First-principles data

PET-OMat-S (machine-learned potential) gives CaLaPd2Si4 (space group No. 38) a lowest q = 0 optical phonon frequency ν_opt (minus sign if imaginary) of 67.41 cm-1.
DFT (r2SCAN) gives Ti3NbIn2N2 (space group No. 156) a colour parameter L* of 78, a CIELAB a* of 0.00, a CIELAB yellow-blue coordinate b* of 3 and a C*ab of 3.
PET-OMAD-S (machine-learned potential) predicts that Si3C2Ge (space group No. 21) has a modulus of rigidity (Hill average) of 98.76 GPa, an E_Hill of 241.8 GPa, a polycrystalline Poisson's ratio ν (Hill average) of 0.224, an empirically predicted hardness HV of 14.91 GPa, a longitudinal wave velocity of the polycrystalline aggregate of 8.588 km s⁻¹ and a polycrystalline transverse sound velocity of 5.122 km s⁻¹.
r2SCAN+SOC predicts that PbPt(PO4)2 (space group No. 12) has a SOC-induced valence-band spin splitting of 0.00 meV, a k-linear spin-splitting coefficient of the valence band of 0.00 eV Å, a conduction band spin-splitting energy of 0.00 meV and a spin-splitting strength α in the conduction band of 0.00 eV Å.
DFT (PBEsol) predicts that FeCoNi6 (space group No. 25) has an average volume per atom of 10 Å3/atom.
DFT (r2SCAN) predicts that the Mössbauer signal from 121Sb nuclei in Mn3Am2Sb4S12 (space group No. 12) has an average Mössbauer isomer shift (IS) referenced to InSb of -6.22 mm/s.
DFT (r2SCAN) gives BaAgAu2Zn (space group No. 119) an electronic density of states N(EF) with SO coupling of 0.44 per eV per atom.
r2SCAN+rVV10 predicts that C5N5S3Cl (space group No. 14) has a heat of formation of 0.3 eV atom⁻¹.